First-principles data

* triclinic C12H10Cl2CsN2O4 (space group P-1): r2SCAN+rVV10 minimum O–H interatomic distance 0.97 Å, minimum C–H interatomic distance 1.09 Å, minimum C–N interatomic distance 1.16 Å, minimum C–O interatomic distance 1.22 Å, closest C–C contact distance 1.37 Å, minimum C–Cl interatomic distance 1.71 Å
* RbGdMnO3 (space group Cmcm): r2SCAN+U electron effective mass along a 0.48 m_e, electron effective mass along [010] 0.57 m_e, electron effective mass along the c axis 0.60 m_e
* trigonal SrFe2O6 (space group P-31m): r2SCAN meta-GGA (remark: not the ground state) largest atomic spin magnetic moment 2.384 μB, harmonic average of the effective mass of holes over crystal directions 2.410 m_e
* monoclinic La3PdN (space group P2/m): r2SCAN+rVV10 volume magnetization μ_0M 0.022 T, spin polarization at E_F -10 %